DFT results

Formula  Method  Remark  Result
ThN(100) [Fm$\bar{3}$m] on top of HfZrO$_4$(001) [P2$_1$] [ferroelectric hafnia (100)]  r2SCAN+rVV10  this method failed a lab check: work of separation  work of separation 2.65 J/m²
CaCrO$_4$(110) [I4$_1$/amd] on top of SrCaSi(100) [Pnma]  r2SCAN+rVV10  -  work of separation 2.03 J/m²; shortest distance across 2.17 Å; interface dipole 3.45 eV
YRh$_2$(111) [Fd$\bar{3}$m] on top of YSb(100) [Fm$\bar{3}$m]  r2SCAN+rVV10  -  work of separation 2.07 J/m²; shortest distance across 2.58 Å; contact potential -0.695 eV
R-3 CaPtF6(12-32) on C2/c MgGeO3(110)  r2SCAN+rVV10  -  work of separation 0.95 J/m²; shortest distance across 1.98 Å; interface dipole -0.69 eV